Calculated properties

Crystal	Space group	Case	expt.	Functional	Remark	Result
orthorhombic BaAl2Te2Se2	Cccm, orthorhombic	electron transport	-	HSE06 + SOC	-	largest ratio of power factor to scattering time at room temperature with a thermopower of at least 100 μV/K in magnitude 2.7 ×10¹⁰ W/(m K² s); largest ratio of power factor to scattering time at 600 K with a thermopower of at least 100 μV/K in magnitude 11 ×10¹⁰ W/(m K² s)
F-43m BeS(110) with a Pmmn Ag3Sn(001) overlayer	-	-	-	r²SCAN+rVV10	-	minimum atom–atom distance between film and substrate 2.67 angstrom; interface dipole potential -0.454 eV
rhombohedral NaAcTe2	R-3m, rhombohedral	-	-	r²SCAN+rVV10 shifted to the HSE06 gap	-	static index of refraction (electronic only) 2.47; ε∞ 6.10; n(589 nm) 2.71; zero-frequency electronic birefringence Δn(0) 0.094; Δn at 589 nm 0.128; photon energy at which the direct absorption coefficient reaches 1 μm⁻¹ 2.93 eV
tetragonal KYC8O8	P4/mcc, tetragonal	-	-	r²SCAN	-	modulus of elasticity in shear 33 GPa; modulus of elasticity 80 GPa
tetragonal Mn2Ir5GeB2	P4/mbm, tetragonal	-	-	r²SCAN	-	maximum local spin magnetic moment μ_spin within a sphere 4.10 Bohr magnetons; energy difference E_non-AM − EAM between the most stable non-altermagnetic and altermagnetic orders -60 meV per magnetic atom
rhombohedral Cu2MnTeO6	R3, rhombohedral	-	-	r²SCAN+U	has imaginary modes	maximum imaginary frequency in the phonon spectrum (given as negative) -194 1/cm
Ba2GaAl3	Pmm2	-	-	r²SCAN	-	shortest Ga–Al distance 2.58 angstrom; nearest-neighbour spacing d(Al–Al) 2.64 angstrom; shortest Ba–Al distance 3.64 angstrom; shortest Ba–Ga distance 3.66 angstrom
cubic Bi3AlO	Pm-3m, cubic	-	-	TPSS	-	atomic volume 24 Å3/atom
Tl2Mg(SeO4)2·6H2O	P21/c	-	-	r²SCAN	-	electric field gradient (EFG) Vzz at selenium nuclei -1.70 ×10²¹ V/m²; Se-site field-gradient asymmetry parameter 0.50
orthorhombic LaY5Al6	Immm, orthorhombic	-	-	r²SCAN	-	mean Bader atomic volume of lanthanum 24.8 Å3; mean Bader atomic volume of yttrium 17.8 Å3; mean Bader atomic volume of aluminum 29.1 Å3
RbAg2PSe4	I-42m	-	-	HSE06	-	calculated bandgap energy 1.3 eV
orthorhombic Mg3Rh2Cu	Cmmm, orthorhombic	-	-	HSE06	-	min. optical phonon freq. at Γ (imag. as negative) 82.14 1/cm
rhombohedral MgHg3ZnTe5	R3m, rhombohedral	(11-20) surface plane, 9.1 Å film	-	r²SCAN+D3(BJ)	-	calculated min. direct gap 1.355 eV
monoclinic Cd2P6O17	P21/c, monoclinic	interstitial cadmium	-	r²SCAN with HSE06 band edges	further charges may be stable; By its imaginary polar vibration the perfect crystal would distort at 0 K, and these numbers are for the undistorted form	zero-phonon line (ZPL) for hole capture at q = 0 4.04 eV; E_rel (h⁺ capture at q = 0) 1.25 eV; avg. phonon energy (h⁺ capture at q = 0) 57 meV; classical nonradiative hole-trapping barrier (defect charge 0 before capture) 1.56 eV; free-to-bound emission peak (radiative hole capture, initial q = 0) 2.79 eV; emission FWHM at room temperature for hole capture in charge state 0 0.70 eV
amorphous Ge44Sb25Se31	-	-	-	r²SCAN with HSE06's shift	a learned potential made the glass; this method failed a lab check: Tauc gap, between like materials	calculated Tauc bandgap Eg 0.417 eV
trigonal ThSnI6	P-31c, trigonal	-	-	r²SCAN+rVV10	-	conduction-band effective mass 0.89 m0
trigonal Ti3CdC2	P-3m1, trigonal	-	-	r²SCAN	-	net spin moment 0.0 Bohr magnetons per atom
tetragonal TaZn	P4/mmm, tetragonal	-	-	r²SCAN	-	Ta 5d partial density of states at the Fermi level per eV per Ta atom 0.91; Zn 3d partial density of states at the Fermi level per eV per Zn atom 0.018
monoclinic CaPt8P2	C2/m, monoclinic	-	-	r²SCAN	-	Fermi-level density of states g(EF) in the presence of SOC 0.44 per eV per atom; E_coh with spin-orbit coupling 5.14 eV atom⁻¹
orthorhombic KCdCl3	Pnma, orthorhombic	(001) surface plane, outermost layer Cl, subsurface Cd	-	r²SCAN+rVV10	-	outward shift δz of outer Cl atoms with respect to mid-slab -0.04 angstrom
φ-Mn3Al10	-	-	-	r²SCAN	-	incompressibility 103 GPa
rhombohedral Mn2As3	R-3c, rhombohedral	-	-	r²SCAN	-	atomic volume 18 Å3/atom
monoclinic Sc3AsPO	P21/m, monoclinic	-	-	r²SCAN	-	atomic volume 19 Å3/atom
trigonal RbCeMgBr6	P-31c, trigonal	-	-	r²SCAN+U	-	number of electrons in occupied 4p states per Rb atom 6.0; centre of gravity of the occupied Rb 4p states with respect to the top of the valence band -10.31 eV; number of electrons in occupied 5d states per Ce atom 1.6; number of electrons in occupied 4f states per Ce atom 1.2; centre of gravity of the occupied Ce 4f states with respect to the top of the valence band -0.13 eV; number of electrons in occupied 4p states per Br atom 5.5
orthorhombic NaCuThS3	Cmcm, orthorhombic	-	-	HSE06	-	calculated bandgap energy 2.8 eV
monoclinic CaMgF4	C2/c, monoclinic	-	-	r²SCAN	-	number of electrons in occupied 2p states per F atom 5.8; centre of gravity of the occupied F 2p states with respect to the top of the valence band -1.35 eV
3C-SiC	-	temperature: 300	thermal conductivity = 490 W/(m K) (β (3C), single crystal, 300 K)	HSE06	-	lattice thermal conductivity along the most conductive direction at room temperature from the Boltzmann transport equation with HSE06 529.86 W m-1 K-1; κL,avg (300 K, isotopically pure, BTE, HSE06) 624.31 W m-1 K-1; four-phonon scattering fraction for heat-carrying phonons at room temperature (BTE, HSE06) 1.3 %; phonon mean-free-path at a normalised accumulated thermal conductivity of 0.5 at room temperature (Peierls–Boltzmann equation, HSE06) 570.2 nm; phonon thermal conductivity along a at room temperature from the BTE with HSE06 force constants 529.86 W m-1 K-1; lattice thermal conductivity κb at room temperature from HSE06 BTE calculations 529.86 W m-1 K-1
tetragonal Fe2AuAl3	P4/mmm, tetragonal	-	-	r²SCAN	-	reflectance at 450 nm 43 %; reflectance at 550 nm 52 %; reflectance at 633 nm 58 %; reflectance at 650 nm 58 %
rhombohedral Ni2AuSn4	R-3m, rhombohedral	Sn-119 Moessbauer spectrometry	-	r²SCAN	-	mean IS (vs. CaSnO3 or SnO2) 1.92 mm/s
scheelite-type SrWO4	-	holes in the valence band	-	HSE06 + SOC	-	Seebeck coefficient at room temperature and a carrier concentration of 1e+18 cm⁻³ 687 μV/K; Seebeck coefficient at room temperature and a carrier concentration of 1e+19 cm⁻³ 489 μV/K; Seebeck coefficient at room temperature and a carrier concentration of 1e+20 cm⁻³ 300 μV/K; Seebeck coefficient at room temperature and a carrier concentration of 1e+21 cm⁻³ 153 μV/K
orthorhombic CaAgSb	Pnma, orthorhombic	calcium-site holmium	-	r²SCAN with HSE06 band edges	further charges may be stable; 4f levels left out	(0/+1) level relative to the valence band maximum 0.40 eV; (0/+1) level's depth below the conduction band minimum 0.02 eV
rhombohedral GaGeSe	R-3m, rhombohedral	-	-	HSEsol	-	atomic volume 24 Å3/atom